Computed values

compound & symmetry & case & functional & result \\
\hline
Y$_5$CuBi$_3$ & P-62m, No. 189 & - & r2SCAN+rVV10 & net magnetic moment μ 0.24 μB/atom \\
BaGe$_3$ & P6$_3$/mmc, No. 194 & - & r²SCAN & E$_f$ -0.39 eV per atom \\
Ca2YSnO & P4/mmm & - & r²SCAN & Ca-3d N(E$_F$) per eV per Ca atom 0.46; Y-4d N(E$_F$) per eV per Y atom 1.30; Sn-5s N(E$_F$) per eV per Sn atom 0.007; Sn-5p N(E$_F$) per eV per Sn atom 0.078; O-2p N(E$_F$) per eV per O atom 0.024 \\
TeO2 & Pmc21 & electrons & r2SCAN + SOC & peak relaxation-time-normalized power factor at 300 K 15 ×10¹⁰ W/(m K² s); peak relaxation-time-normalized power factor at 600 K 35 ×10¹⁰ W/(m K² s); peak relaxation-time-normalized power factor at 900 K 53 ×10¹⁰ W/(m K² s) \\